First-principles data

At the r²SCAN level, rhombohedral V2(SO4)3 shows a unit-cell volume (hexagonal axes, Z = 6) of 1317 Å³. At the r2SCAN+rVV10 level, LiNbSeS (#62) shows a volume of the conventional unit cell of 268.0 Å³ and a number of atoms in the cell of 16. At the PET-OMat-S (machine-learned potential) level, Fe2CoPd (P4/mmm) shows a unit cell volume of 50.70 Å³ and a number of atoms in the cell of 4. According to r2SCAN+rVV10, FrRa2SbBr2 (#164) has a unit-cell volume (6 atoms) of 281.1 Å³. According to r2SCAN+rVV10, CaYAuTe3 (Pnma) has a volume of the unit cell of 698.9 Å³ and a number of formula units Z of 4. According to r²SCAN, CuAl2-type Ta2Ni has a volume of the conventional unit cell of 185.4 Å³, a number of atoms in the cell of 12 and a volume per atom of 15.45 Å³. According to r²SCAN, IrPO4 (#63) has a volume of the unit cell of 261.8 Å³ and a number of formula units Z of 4. At the r²SCAN level, intermetallic Sc4Ir5Ga (#123) shows a cell volume of 159.9 Å³ and a number of atoms in the cell of 10. According to r²SCAN, Ti3TaCd2C2 (P3m1) has a unit cell volume (Z = 1) of 120.3 Å³ and a volume per atom of 15.04 Å³. At the r2SCAN+U+rVV10 level, copper magnesium oxide (CuMg2O3) (#14) shows a volume of the conventional unit cell (Z = 4) of 224.4 Å³. At the r²SCAN level, molybdenum manganese nitride (MoMn3N) (#221) shows a unit cell volume of 60.45 Å³ and a number of atoms in the cell of 5. According to r²SCAN, lithium calcium osmium oxide (LiCa3OsO6) (#167) has a unit cell volume (hexagonal axes, Z = 6) of 797.3 Å³ and a volume per atom of 12.08 Å³.